{"compound": "2H-CuInO2", "space_group": "P63/mmc", "method": "WC", "volume of the unit cell (Z = 2) [Å³]": 108.9, "volume per atom [Å³]": 13.61}
{"compound": "Li4S3OH4", "space_group": "#6", "method": "PBEsol", "volume of the unit cell [Å³]": 156.7, "number of formula units Z": 1, "volume per atom [Å³]": 13.05}
{"compound": "VOTe", "space_group": "#31", "method": "PET-OMat-S (machine-learned potential)", "remark": "doubtful: it relaxed to a cell whose proportions differ from the given one's by over 8%", "volume of the unit cell [Å³]": 130.9, "number of atoms in the cell": 6}
{"compound": "In2Al4As5Bi", "space_group": "#156", "method": "PBEsol", "volume of the unit cell (12 atoms) [Å³]": 311.7, "volume per atom [Å³]": 25.98}
{"compound": "potassium sodium zinc oxide KNaZnO2", "space_group": "#15", "method": "PBEsol", "volume of the unit cell (Z = 4) [Å³]": 298.8}
{"compound": "Lu2Zn17", "space_group": "R-3m", "method": "r2SCAN", "volume of the unit cell (hexagonal axes) [Å³]": 863.6, "number of formula units Z": 3}
{"compound": "La-Au-Al compound LaAu2Al", "space_group": "#225", "method": "r2SCAN", "volume of the unit cell (Z = 4) [Å³]": 352.3}
{"compound": "Ni-Ag-Ga compound NiAgGa4", "space_group": "#123", "method": "PBEsol", "volume of the unit cell [Å³]": 99.69, "number of formula units Z": 1}